First-principles data

| compound | symmetry | system | theory | result |
|---|---|---|---|---|
| FeCu3Al4 | P4/mmm | - | r²SCAN | electrons per atom (filled shells, Fe 3d) 7.2; band centre from the Fermi level (filled shells, Fe 3d) -1.59 eV; electrons per atom (filled shells, Cu 3d) 9.7; band centre from the Fermi level (filled shells, Cu 3d) -4.37 eV; electrons per atom (filled shells, Al 3p) 2.5; band centre from the Fermi level (filled shells, Al 3p) -4.55 eV |
| potassium lithium aluminum phosphide (K2LiAlP2) | Ibam | holes | HSE06 + spin-orbit coupling | Seebeck coefficient at 900 K (doping 1e+18 per cm³) 730 μV/K; Seebeck coefficient at 900 K (doping 1e+19 per cm³) 532 μV/K; Seebeck coefficient at 900 K (doping 1e+20 per cm³) 334 μV/K; Seebeck coefficient at 900 K (doping 1e+21 per cm³) 151 μV/K |